First-principles data

Formula	Space group	Case	Method	Remark	Result
SrGeO4H2	I-42d	-	r²SCAN	-	energy above the hull (EAH) 16 meV/atom; atomization energy per atom 4.68 eV per atom; density ρ 4.16 g/cc
(1 1 0) LaCu7O12 surface	Im-3	2 O termination above Cu4O2, from the bulk band edges	HSE	-	E_vac − E_CBM 5.74 eV
Ni4Nb2O9	Pbcn	-	HSE	-	largest magnitude of the magnetisation integrated over one Ni-centred atomic sphere 1.69 Bohr magnetons
Y2Pd3CuSn4	P-4m2	-	r²SCAN	-	N(E_F) including spin-orbit coupling 0.42 per eV per atom
Cd2UO5	C2/c	-	r²SCAN	-	√⟨u²⟩ per Cartesian component for Cd at 298 K 0.111 Å; √⟨u²⟩ per Cartesian component for U at 298 K 0.077 Å; √⟨u²⟩ per Cartesian component for O at 298 K 0.117 Å
Ba2SeH2	I4/mmm	+0.5% isotropic strain within the (100) plane	r²SCAN	-	volume per atom 24.5 Å3/atom
SrBiCuS3	Pnma	-	r²SCAN	-	44 component of the elastic stiffness tensor in Voigt notation 32.4 GPa; 55 component of the elastic stiffness tensor in Voigt notation 32.9 GPa; 66 component of the elastic stiffness tensor in Voigt notation 29.1 GPa
RuInAs2	Cmmm	-	r2SCAN+rVV10	-	density ρ 7.79 g/cc; formation energy ΔE_cp relative to the most competing phases 342 meV/atom; atomization energy per atom 3.92 eV per atom; density of states at the Fermi level 0.29 per eV per atom
Zr2Ta3Ir	P6_3/mmc	-	r²SCAN	-	interband imaginary permittivity ε″ at 0.5 eV 57; interband imaginary permittivity ε″ at 0.75 eV 46; interband imaginary permittivity ε″ at 1 eV 43; interband imaginary permittivity ε″ at 1.25 eV 40; interband imaginary permittivity ε″ at 1.5 eV 36; interband imaginary permittivity ε″ at 2 eV 29
MnGa4O8	C2/m	at 600 K	r2SCAN+U	-	median v_g (heat carriers, lowest-κ direction) 2.6 km/s; median lifetime of the phonons responsible for heat conduction along the hardest heat-flow direction 8.7 ps
Ca2NiF6	P4_2/mnm	-	HSE	-	computed electronic band gap 6.54 eV
AuScO2	R-3m	-	r2SCAN+D3(BJ)	doubtful	electron effective mass m* 0.63 m0